## rhombohedral Cs2LiScCl6 [R-3m], hydrogen at an interstitial site (H_i)
r2SCAN+rVV10 with HSE06 band edges results
transition level ε(−/+) measured from the VBM: 3.85 eV
transition level ε(−/+) measured down from the CBM: 1.56 eV

## cubic (NH4)2TeBr6
r2SCAN+rVV10 results
calculated minimum direct band gap with spin-orbit coupling: 2.17 eV

## Cu2MgO4 [I41/amd], at 600 K
DFT-r2SCAN results
cubic anharmonic force as a percentage of the harmonic force at classical thermal displacements: 23
percentage share of four-phonon interactions in the scattering of heat-conducting phonons: 14
100 × κC/(κP + κC): 8

## trigonal Sm2O2(CN2) [P-3m1], native nitrogen interstitial (N_i)
r2SCAN with HSE06 band edges results
remark: further charges may be stable; 4f levels left out
transition level ε(−/0) measured from the VBM: 2.23 eV
transition level ε(−/0) measured down from the CBM: 2.81 eV
transition level ε(2−/−) measured from the VBM: 3.21 eV
transition level ε(2−/−) measured down from the CBM: 1.84 eV
transition level ε(3−/2−) measured from the VBM: 3.56 eV
transition level ε(3−/2−) measured down from the CBM: 1.49 eV

## tetragonal barium yttrium tantalate [I4/m], magnesium on the yttrium site (MgY), in the growth that favours it most
r2SCAN with HSE06 band edges results
formation energy at the VBM for charge state -1: 2.06 eV

## non-crystalline Ge6Sb34Se60
r2SCAN+rVV10 results
remark: a learned potential made the glass
density d: 4.99 g/cm3

## rhombohedral Bi3InTe6 [R3m]
HSE06+D3 results
E_f: -0.28 eV/atom

## SrCuSbTe3 [P21/m], electrons
r2SCAN + spin-orbit coupling results
remark: The undoped crystal's own electrons and holes change the coefficient by 10 μV/K or more up to 10¹⁸ per cm³ at 600 K and up to 10¹⁹ at 900 K, and the second set's often at heavier doping and lower temperature too. Those values hang on the gap, and on giving electrons and holes the same relaxation time. r2SCAN usually makes a gap too narrow. HSE06 gives these bands a gap of 0.89 eV
Seebeck coefficient (1e+18 cm⁻³ doping, 900 K): -108 uV/K
Seebeck coefficient (1e+19 cm⁻³ doping, 900 K): -204 uV/K
Seebeck coefficient (1e+20 cm⁻³ doping, 900 K): -184 uV/K
Seebeck coefficient (1e+21 cm⁻³ doping, 900 K): -73 uV/K

## cubic Zr2MoIr [Fm-3m]
DFT-r2SCAN results
elastic modulus c11: 337 GPa
elastic modulus c12: 112 GPa
elastic modulus c44: 64.0 GPa

## NiAs-type manganese antimonide (10-10) [P6_3/mmc]
DFT-r2SCAN results
surface formation energy: 0.77 J/m^2

## cubic Mn2CoAl [F-43m], double counting: fixed, bands: r2scan, kelvin: 600
r2SCAN+DMFT at 600 K with a fixed double counting results
magnetic-ion character at the poorer band edge in DMFT, set to 0 if gapless or if a wide band determines the gap: 0.00 %
average long-lived magnetic moment of the Mn atoms from DMFT: 1.43 μ_B

## orthorhombic SrSbO2Br [Cmcm]
DFT-r2SCAN results
Bader volume averaged over Sr sites: 17.9 Å³
Bader volume averaged over Sb sites: 19.3 Å³
Bader volume averaged over O sites: 14.4 Å³
Bader volume averaged over Br sites: 34.6 Å³